TiNb2RuN4 (space group Pmm2) by DFT-PBEsol => conventional cell volume 85.01 Å³, number of formula units Z 1
Sn<sub>2</sub>Te<sub>2</sub>Se (space group Cmc2<sub>1</sub>, no. 36) by DFT-PBEsol => conventional cell volume (Z = 4) 581.2 Å³
CsRbSc<sub>2</sub>S<sub>4</sub> (space group Pm, no. 6) by MACE-MPA-0 (machine-learned potential) => conventional cell volume 205.4 Å³, number of formula units Z 1
V<sub>3</sub>Co (space group P6<sub>3</sub>/mmc, no. 194) by DFT-r2SCAN => conventional cell volume (Z = 2) 100.6 Å³
Ti<sub>4</sub>ZnInO<sub>2</sub> (space group P-6m2, no. 187) by DFT-PBEsol => conventional cell volume (Z = 1) 106.6 Å³, volume per atom 13.32 Å³
monoclinic BaCO<sub>3</sub> (space group P2<sub>1</sub>/m, no. 11) by DFT-PBE => conventional cell volume (Z = 2) 162.2 Å³
Ge<sub>2</sub>Si (space group P3m1, no. 156) by DFT-PBE => conventional cell volume 270.4 Å³, number of atoms in the cell 12, volume per atom 22.54 Å³
WSiO4 (space group I41md) by DFT-r2SCAN => conventional cell volume 225.7 Å³, number of atoms in the cell 24
Ga<sub>6</sub>P<sub>2</sub>NAs<sub>3</sub> (space group P31m, no. 157) by MACE-MPA-0 (machine-learned potential) => conventional cell volume 245.9 Å³, number of formula units Z 1
AcScO<sub>3</sub> (space group R-3c, no. 167) by r2SCANh => conventional cell volume (hexagonal axes, Z = 6) 413.7 Å³
HgCdTe2 (space group Pbam) by DFT-r2SCAN => conventional cell volume (16 atoms) 561.3 Å³
Ge<sub>2</sub>Si<sub>3</sub>C<sub>3</sub>Sn<sub>2</sub> (space group R3m, no. 160) by DFT-PBE => conventional cell volume (hexagonal axes, Z = 3) 505.5 Å³